DFT results

Within PBEsol, GeHf3C3Sn (space group R3m, No. 160) is found to have a conventional cell volume (hexagonal axes) of 422.1 Å³ and a number of atoms in the cell of 24.

Within MN15, Rb2KP (space group Fm-3m, No. 225) is found to have a volume of the conventional unit cell of 570.0 Å³ and a number of atoms in the cell of 16.

AcSbO3 (space group R3c, No. 161) was studied in r²SCAN, where its unit cell volume (hexagonal axes, 30 atoms) equals 538.5 Å³.

Within PBEsol, Pt4Ru2ScZr5 (space group I4mm, No. 107) is found to have a cell volume (Z = 2) of 422.5 Å³ and a volume per atom of 17.60 Å³.

Al6Ni4Fe (space group Immm, No. 71) was studied in r²SCAN, where its cell volume equals 276.5 Å³, its number of atoms in the cell equals 22 and its volume per atom equals 12.57 Å³.

NaZn2BeGaSe5 (space group P212121) was studied in r²SCAN, where its volume of the unit cell (40 atoms) equals 869.6 Å³.

Within BEEF-vdW, PbCa3O5 (space group P-43m, No. 215) is found to have a cell volume V (Z = 1) of 154.2 Å³ and a volume per atom of 17.14 Å³.

Within PBEsol, Ga2Hf6N (space group P4/mmm, No. 123) is found to have a cell volume of 160.5 Å³, a number of formula units Z of 1 and a volume per atom of 17.83 Å³.

FeV2H6 (space group I4/mmm, No. 139) was studied in r²SCAN, where its unit cell volume (18 atoms) equals 115.2 Å³ and its volume per atom equals 6.400 Å³.

ZrLi5N3 (space group R3m, No. 160) was studied in r²SCAN, where its volume of the unit cell (hexagonal axes) equals 252.7 Å³ and its number of atoms in the cell equals 27.

alpha-FeSi2 was studied in r²SCAN+rVV10, where its volume of the unit cell (3 atoms) equals 36.51 Å³ and its volume per atom equals 12.17 Å³.

Within MACE-MPA-0 (machine-learned potential), wurtzite BP is found to have a volume of the conventional unit cell (4 atoms) of 47.14 Å³.

Within PBEsol, CoMgO2 (space group Pmn2_1, No. 31) (remark: not the ground state) is found to have a conventional cell volume (Z = 2) of 96.51 Å³.

Mo2Ti2CN (space group I-4m2, No. 119) was studied in LDA, where its volume of the conventional unit cell (12 atoms) equals 146.1 Å³.

ZrK2Te3 (space group P2_1/c, No. 14) was studied in r²SCAN+rVV10, where its unit cell volume (Z = 4) equals 854.4 Å³ and its volume per atom equals 35.60 Å³.

Within PBEsol, NbAgSe3 (space group Cmcm, No. 63) is found to have a volume of the unit cell (Z = 4) of 409.3 Å³.

Within r²SCAN+rVV10, chalcopyrite SnZnSb2 is found to have a unit cell volume (Z = 4) of 496.8 Å³.

Ni6N (space group P-31m, No. 162) was studied in PBEsol, where its cell volume (Z = 1) equals 69.21 Å³.

Cu3La2Ba10O6N6 (space group Immm, No. 71) was studied in r²SCAN, where its unit-cell volume equals 1115 Å³, its number of formula units Z equals 2 and its volume per atom equals 20.65 Å³.

Ca3Y3Ni4 (space group Amm2) was studied in r²SCAN, where its unit cell volume (20 atoms) equals 457.4 Å³.

Within r²SCAN+rVV10, CsVW2S6 (space group P-62m) is found to have a cell volume of 235.7 Å³ and a number of formula units Z of 1.

HgCdMg2Se4 (space group I-4, No. 82) was studied in r²SCAN+rVV10, where its cell volume V equals 437.3 Å³ and its number of atoms in the cell equals 16.

Within LDA, Ga2Co2Se5 (space group P-3m1, No. 164) (remark: doubtful) is found to have a unit-cell volume of 172.0 Å³ and a number of formula units Z of 1.

NaCl-type ThS was studied in r²SCAN+rVV10, where its cell volume V (8 atoms) equals 185.7 Å³.